{"formula": "CaPdSn6", "sg": "No. 123", "xc": "PET-OMAD-S (machine-learned potential)", "volume of the unit cell [Å³]": 216.8, "number of atoms in the cell": 8}
{"formula": "Cs3La2NpTe6", "sg": "No. 12", "xc": "r2SCAN+rVV10", "volume of the unit cell (24 atoms) [Å³]": 1014}
{"formula": "AlB7N8", "sg": "No. 8", "xc": "PET-OMat-S+D3(BJ) (machine-learned potential)", "volume of the unit cell [Å³]": 297.0, "number of formula units Z": 2}
{"formula": "BiP5", "sg": "P-1", "xc": "r2SCAN+rVV10", "volume of the unit cell [Å³]": 265.4, "number of atoms in the cell": 12}
{"formula": "CoCu", "sg": "No. 12", "xc": "MEAM (force field)", "volume of the unit cell [Å³]": 93.09, "number of formula units Z": 4}
{"formula": "Sn3S4Se2", "sg": "No. 156", "xc": "PBE+D3(BJ)", "volume of the unit cell [Å³]": 210.7, "number of atoms in the cell": 9}
{"formula": "Ba2Pb2Cu2TaO8Cl", "sg": "No. 123", "xc": "r²SCAN", "volume of the unit cell [Å³]": 246.1, "number of formula units Z": 1}
{"formula": "NaLaIn2Cl6", "sg": "No. 146", "xc": "PBEsol", "volume of the unit cell (hexagonal axes) [Å³]": 921.2, "number of formula units Z": 3}
{"formula": "Zn4Fe4CrRh3O16", "sg": "No. 12", "xc": "HSE06", "volume of the unit cell [Å³]": 600.9, "number of atoms in the cell": 56}
{"formula": "CsSrCdF6", "sg": "No. 74", "xc": "r²SCAN", "volume of the unit cell [Å³]": 680.4, "number of formula units Z": 4, "volume per atom [Å³]": 18.90}
{"formula": "Au2SiP2", "sg": "No. 63", "xc": "LDA", "volume of the unit cell (Z = 4) [Å³]": 375.7, "volume per atom [Å³]": 18.79}
{"formula": "delta-niobium(III) nitride", "xc": "PBEsol", "volume of the unit cell [Å³]": 84.03, "number of formula units Z": 4}
{"formula": "Cu2InAlO4", "sg": "No. 164", "xc": "MACE-MPA-0 (machine-learned potential)", "volume of the unit cell [Å³]": 98.16, "number of formula units Z": 1, "volume per atom [Å³]": 12.27}
{"formula": "Ag2HgSnS4", "sg": "No. 121", "xc": "r²SCAN", "volume of the unit cell [Å³]": 395.6, "number of atoms in the cell": 16, "volume per atom [Å³]": 24.73}
{"formula": "Sc3Pd2Sn4", "sg": "P-6", "xc": "PET-OMAD-S (machine-learned potential)", "volume of the unit cell (9 atoms) [Å³]": 185.4}
{"formula": "WTiO4", "sg": "No. 52", "xc": "PBEsol", "volume of the unit cell (24 atoms) [Å³]": 233.2}